Calculations on HfTa (Pm-3m) with LDA yield a unit cell volume of 37.40 Å³ and a number of formula units Z of 1.